BaPtRuO6 [P312] / DFT-r2SCAN / isochoric heat capacity (50 K): 37.8 J/(mol K) / isochoric heat capacity (100 K): 78.3 J/(mol K) / isochoric heat capacity (200 K): 139.5 J/(mol K) / isochoric heat capacity (298 K): 174.6 J/(mol K) / isochoric heat capacity (600 K): 208.8 J/(mol K) / isochoric heat capacity (1000 K): 218.7 J/(mol K)
tetragonal ZnCu$_2$O$_4$ [I4$_1$/a] / DFT-r2SCAN / isochoric heat capacity (50 K): 17.5 J/(mol K) / isochoric heat capacity (100 K): 54.6 J/(mol K) / isochoric heat capacity (200 K): 105.0 J/(mol K) / isochoric heat capacity (298 K): 133.0 J/(mol K) / isochoric heat capacity (600 K): 161.7 J/(mol K) / isochoric heat capacity (1000 K): 169.4 J/(mol K)
monoclinic Sn$_3$Ba$_2$O$_8$ [C2/m] / DFT-r2SCAN / isochoric heat capacity (50 K): 53 J/(mol K) / isochoric heat capacity (100 K): 117 J/(mol K) / isochoric heat capacity (200 K): 209 J/(mol K) / isochoric heat capacity (298 K): 259 J/(mol K) / isochoric heat capacity (600 K): 304 J/(mol K) / isochoric heat capacity (1000 K): 317 J/(mol K)
monoclinic MnSrSi$_2$O$_6$ [C2/c] / r²SCAN+U / isochoric heat capacity (50 K): 24 J/(mol K) / isochoric heat capacity (100 K): 70 J/(mol K) / isochoric heat capacity (200 K): 135 J/(mol K) / isochoric heat capacity (298 K): 172 J/(mol K) / isochoric heat capacity (600 K): 221 J/(mol K) / isochoric heat capacity (1000 K): 238 J/(mol K)
tetragonal MnNiTeO$_6$ [P4$_2$nm] / r²SCAN+U / isochoric heat capacity (50 K): 11.7 J/(mol K) / isochoric heat capacity (100 K): 50.4 J/(mol K) / isochoric heat capacity (200 K): 119.7 J/(mol K) / isochoric heat capacity (298 K): 161.1 J/(mol K) / isochoric heat capacity (600 K): 204.3 J/(mol K) / isochoric heat capacity (1000 K): 216.9 J/(mol K)
trigonal Sc$_2$C [P$\bar{3}$m1] / DFT-r2SCAN / isochoric heat capacity (50 K): 6.6 J/(mol K) / isochoric heat capacity (100 K): 25.8 J/(mol K) / isochoric heat capacity (200 K): 51.0 J/(mol K) / isochoric heat capacity (298 K): 61.8 J/(mol K) / isochoric heat capacity (600 K): 71.1 J/(mol K) / isochoric heat capacity (1000 K): 73.5 J/(mol K)
Rb2V3O8 [P4bm] / r²SCAN+U / isochoric heat capacity (50 K): 73 J/(mol K) / isochoric heat capacity (100 K): 133 J/(mol K) / isochoric heat capacity (200 K): 205 J/(mol K) / isochoric heat capacity (298 K): 244 J/(mol K) / isochoric heat capacity (600 K): 295 J/(mol K) / isochoric heat capacity (1000 K): 313 J/(mol K)
Er2Si2O7 [C2/m] / DFT-r2SCAN / isochoric heat capacity (50 K): 31 J/(mol K) / isochoric heat capacity (100 K): 77 J/(mol K) / isochoric heat capacity (200 K): 145 J/(mol K) / isochoric heat capacity (298 K): 187 J/(mol K) / isochoric heat capacity (600 K): 242 J/(mol K) / isochoric heat capacity (1000 K): 262 J/(mol K)